{"formula": "monoclinic Tl₂BiO₅", "sg": "#15", "xc": "r2SCAN", "conventional cell volume [Å³]": 488.5, "number of formula units Z": 4, "volume per atom [Å³]": 15.27}
{"formula": "Pa", "sg": "I4/mmm", "xc": "r2SCAN", "conventional cell volume (2 atoms) [Å³]": 48.96}
{"formula": "Hf3Co2", "sg": "Immm", "xc": "r2SCAN", "conventional cell volume (10 atoms) [Å³]": 169.8, "volume per atom [Å³]": 16.98}
{"formula": "Ag2NiGa2Te5", "sg": "C2", "xc": "r2SCANh", "conventional cell volume (Z = 2) [Å³]": 591.2}
{"formula": "AuCu3-type YTl₃", "sg": "#221", "xc": "SCAN", "conventional cell volume [Å³]": 103.4, "number of formula units Z": 1, "volume per atom [Å³]": 25.84}
{"formula": "trigonal Cd₂Zn₂S₃Te", "sg": "#156", "xc": "mBEEF", "conventional cell volume [Å³]": 199.4, "number of formula units Z": 1}
{"formula": "hexagonal CaCuAs", "sg": "#194", "xc": "r2SCAN+rVV10", "conventional cell volume [Å³]": 117.4, "number of atoms in the cell": 6}
{"formula": "cubic RuPtZnAl", "sg": "#216", "xc": "revTPSS", "conventional cell volume (Z = 4) [Å³]": 214.9}
{"formula": "monoclinic Hf₃Nb₄N₇", "sg": "#12", "xc": "PBEsol", "conventional cell volume (28 atoms) [Å³]": 307.2, "volume per atom [Å³]": 10.97}
{"formula": "cubic HfIr₂In", "sg": "#225", "xc": "r2SCAN+rVV10", "conventional cell volume (Z = 4) [Å³]": 270.2, "volume per atom [Å³]": 16.89}
{"formula": "Ruddlesden–Popper Sr₄Ru₃O₁₀", "sg": "#64", "xc": "r2SCAN", "conventional cell volume [Å³]": 871.1, "number of formula units Z": 4}
{"formula": "orthorhombic TiNbCo₅Pt", "sg": "#25", "xc": "PBEsol", "conventional cell volume (Z = 1) [Å³]": 95.27}
{"formula": "hexagonal MnCoP", "sg": "#189", "xc": "HSE06", "remark": "doubtful", "conventional cell volume (Z = 3) [Å³]": 109.2}
{"formula": "rhombohedral TlRuO₃", "sg": "#148", "xc": "HSE06", "conventional cell volume (hexagonal axes, Z = 6) [Å³]": 580.8}
{"formula": "MgCu8", "sg": "I4/mmm", "xc": "PBEsol", "conventional cell volume (Z = 2) [Å³]": 215.9}
{"formula": "triclinic OsW₄Te₁₁O₄₈", "sg": "#2", "xc": "r2SCANh", "conventional cell volume [Å³]": 747.5, "number of atoms in the cell": 64}
{"formula": "hexagonal CaPtGa", "sg": "#194", "xc": "MS2", "conventional cell volume [Å³]": 125.7, "number of formula units Z": 2, "volume per atom [Å³]": 20.94}
{"formula": "tetragonal TaAu", "sg": "#129", "xc": "r2SCAN", "conventional cell volume [Å³]": 70.39, "number of formula units Z": 2}
{"formula": "orthorhombic Cu₂ZnBSe₃Cl", "sg": "#31", "xc": "HSE06", "conventional cell volume [Å³]": 325.8, "number of atoms in the cell": 16}
{"formula": "monoclinic Mg₂Cr₅C₃", "sg": "#11", "xc": "r2SCAN", "conventional cell volume [Å³]": 932.0, "number of atoms in the cell": 80, "volume per atom [Å³]": 11.65}
{"formula": "monoclinic Pb₃Sn₂SeTe₄", "sg": "#8", "xc": "PBEsol", "remark": "doubtful: it relaxed to a cell whose proportions differ from the given one's by over 8%", "conventional cell volume [Å³]": 628.9, "number of formula units Z": 2}
{"formula": "cubic Au₃NbSe₄", "sg": "#215", "xc": "LDA", "conventional cell volume [Å³]": 212.8, "number of atoms in the cell": 8, "volume per atom [Å³]": 26.60}
{"formula": "orthorhombic ordered Mg₀.₂₅Zn₀.₇₅Cl₂", "sg": "#71", "xc": "r2SCAN", "conventional cell volume (24 atoms) [Å³]": 509.1}
{"formula": "Cs2Cd2Se2S", "sg": "C2/m", "xc": "r2SCAN+rVV10", "conventional cell volume [Å³]": 460.2, "number of formula units Z": 2}